formula; symmetry; method; remark; result
CrAmO4; I41/amd; r2SCAN+U; -; "energy above hull 103 meV/atom; states at Fermi level 0.31 per eV per atom; unenhanced Sommerfeld coefficient 4.44 mJ/(mol K²); density 7.11 g/cm³; formation energy with spin-orbit coupling -2.567 eV/atom"
Si0.63B0.19P0.1La0.08O1.92 glass; -; r2SCAN+rVV10; a learned potential made the glass; "vibrational entropy at 300 K 1.82 k_B per atom; zero-point energy 105 meV/atom"
Sc4MgCo; F-43m; r2SCAN; -; "energy above hull 78 meV/atom; cohesive energy 3.83 eV/atom; states at Fermi level 1.09 per eV per atom; unenhanced Sommerfeld coefficient 15.42 mJ/(mol K²); density 3.42 g/cm³"
HfIrCoGa; F-43m; PBEsol+DMFT; -; electronic heat capacity coefficient γ 22.196 mJ/(mol K²)